At the PBE0 level, tetragonal Ag7MgAu8F32 in No. 97 shows a magnetization M of 0.02 μB per atom. At the HSEsol level, triclinic Tl2Hg4AlCl9 in No. 1 (remark: without LO-TO splitting) shows a maximum zone-center phonon frequency (no LO-TO splitting) of 513 1/cm. At the r²SCAN+rVV10 level, monoclinic C8H5NO in No. 14 shows a N 2p electron count per atom (filled states) of 3.5 and a normalized first moment of the occupied N 2p projected density of states about the VBM of -2.83 eV. At the r²SCAN+U level, monoclinic CuSbBO5 in No. 15 shows an average Bader volume per Cu atom of 10.8 Å^3, an average Bader volume per Sb atom of 8.6 Å^3, an average Bader volume per B atom of 1.2 Å^3 and an average Bader volume per O atom of 12.5 Å^3. According to PBEsol, Sr2ZrAu3Sb4 in P-4m2 (on the lattice of Sr2ZrPd3Sb4) has a calculated E_gap of 0.00 eV. At the r²SCAN level, CO2 in I-4m2 shows a softest optical mode frequency at q = 0 (negative if unstable) of 190.5 1/cm, an average electronic part of the relative permittivity of 2.962, a polarization-averaged long-wavelength refractive index of 1.721 and a birefringence n_∥ − n_⊥ relative to the optic axis of -0.002. In the lab, CO2 (cubic) shows a refractive index of 1.4 (at 589 nm, solid CO2). At the r²SCAN level, Na3Sc2V3O12 garnet shows an electric field gradient V_zz at O of 2.60 ×10²¹ V/m², an asymmetry parameter of the electric field gradient at O of 0.40, an O quadrupolar coupling magnitude of 1.61 MHz and a highest O NQR frequency of 0.468 MHz. According to HSE06, as a correction to r²SCAN+rVV10, monoclinic BiGaHf2Ti4O16(0 1 0) in No. 13 has a surface ionization energy (HSE06) of 9.09 eV and a surface electron affinity (EA) from the HSE06 hybrid functional of 5.98 eV. According to r²SCAN+rVV10 shifted to the HSE06 gap, CsCuIBr6 in P1 has a calculated optical absorption onset relative to E_g of 0.04 eV, a direct absorption edge (α = 10 μm⁻¹) of 3.04 eV, a 589 nm absorption coefficient due to k-conserving transitions of 4.8 per μm and an ideal solar cell efficiency for a 0.5 μm thick absorber with direct absorption only of 20.3 %. At the MS1 level, rhombohedral Ga4Al2N3P3 in No. 146 (remark: doubtful: it includes the strain energy of another functional's geometry) shows an enthalpy of formation of -0.41 eV per atom. At the a learned potential level, amorphous silicon strontium oxide (Si0.78Sr0.22O1.78) shows a mass density ρ_m of 2.732 g/cm³, an atomic number density ρ_0 of 65.643 atoms/nm³ and a cation coordination number (average) of 4.569. At the r²SCAN level, monoclinic SrSnTe2 in No. 12 shows a magnetization M of 0.00 μB per atom.